{"formula": "NbPdAl2", "sg": "P4/mmm, no. 123", "xc": "r2SCAN", "electric field gradient Vzz at Nb [×10²¹ V/m²]": 5.50, "asymmetry parameter of the electric field gradient at Nb": 0.00, "absolute value of eQV_zz/h at the niobium nucleus [MHz]": 42.6, "maximum niobium nuclear quadrupole resonance (NQR) frequency [MHz]": 7.10, "electric field gradient Vzz at Pd [×10²¹ V/m²]": 5.57, "asymmetry parameter of the electric field gradient at Pd": 0.00}
{"formula": "SrBiInCl6", "sg": "P-31c, no. 163", "xc": "r2SCAN+rVV10", "electric field gradient Vzz at Cl [×10²¹ V/m²]": 8.79, "asymmetry parameter of the electric field gradient at Cl": 0.49, "absolute value of eQV_zz/h at the chlorine nucleus [MHz]": 17.4, "maximum chlorine nuclear quadrupole resonance (NQR) frequency [MHz]": 9.03}